monoclinic potassium hexafluorohafnate [C2/c, #15] by r²SCAN → hole mass (along b) 7.7 m_e, hole mass (along a) 12 m_e
C4H4CdN6S4 [C2/c] by r²SCAN+rVV10 → hole mass (at 4° from [10−1]) 2.9 m_e, hole mass (along b) 5.9 m_e, hole mass (at 27° from the normal to the ab plane) 13 m_e
monoclinic HoO₄Sb [P2₁/c, #14] by r²SCAN → hole mass (along b) 4.3 m_e, hole mass (at 10° from [101]) 5.2 m_e, hole mass (at 11° from [10−1]) 8.5 m_e
triclinic C₆H₁₃N₃O₁₁P₂Zn₂ [P-1, #2] by r²SCAN+rVV10 → hole mass (at 12° from the normal to the ab plane) 9.8 m_e, hole mass (at 13° from [1−10]) 17 m_e, hole mass (at 16° from [110]) 42 m_e
triclinic C₈H₈N₂Na₂O₁₄U [P-1, #2] by r²SCAN+U → hole mass (at 4° from a) 9.0 m_e, hole mass (at 6° from the normal to the ac plane) 41 m_e
monoclinic BiZnF₅ (bismuth zinc fluoride) [C2/c, #15] by r²SCAN → hole mass (normal to the bc plane) 0.85 m_e, hole mass (along b) 1.7 m_e, hole mass (along c) 15 m_e
SbO(AsO4) [P212121] by r²SCAN → hole mass (along a) 2.7 m_e, hole mass (along b) 38 m_e
rhombohedral B₆Ba₇MnO₁₈ [R-3, #148] by r²SCAN+U → hole mass (in the ab plane) 9.2 m_e, hole mass (along c) 6.0 m_e
BaAgZnF6 [C2] by r²SCAN → hole mass (at 12° from a) 6.9 m_e
rhombohedral AgUF₆ (silver uranium fluoride) [R-3, #148] by r²SCAN+U → hole mass (in the ab plane) 23 m_e, hole mass (along c) 6.3 m_e
orthorhombic Li₂MgHgF₈ (lithium magnesium mercury fluoride) [Cmmm, #65] by r²SCAN → hole mass (along a) 1.4 m_e, hole mass (along b) 11 m_e, hole mass (along c) 30 m_e
monoclinic GaGe₂LaO₇ [P2₁/c, #14] by r²SCAN → hole mass (along a) 1.7 m_e, hole mass (along b) 4.5 m_e, hole mass (normal to the ab plane) 39 m_e